Computed values

Q: What does r²SCAN+U give for AgV$_{2}$(PO$_{4}$)$_{3}$ (space group R-3c)?
A: The bulk modulus is 146 GPa.

Q: What does DFT-r2SCAN give for Sr$_{2}$TmSbO$_{6}$ (space group P2$_{1}$/c) (at T = 300 K)?
A: The lattice thermal conductivity (a) is 3.6 W/(m K), the lattice thermal conductivity (b) is 3.6 W/(m K) and the lattice thermal conductivity (c) is 3.6 W/(m K).

Task: estimate the r²SCAN+U shifted to the HSE06 gap result for O'3-NaNiO2 (space group C2/m).
Answer: refractive index at long wavelengths 2.23, electronic permittivity 4.97, refractive index at 589 nm 2.42, birefringence at long wavelengths 0.527, birefringence at 589 nm 0.623 and onset of direct absorption at 1 per μm 2.54 eV

Q: What does DFT-r2SCAN give for RbBa$_{3}$TaO$_{6}$ (space group R-3c) (elements: metals)?
A: The energy of the cheapest swap of two unlike atoms is 0.41 eV.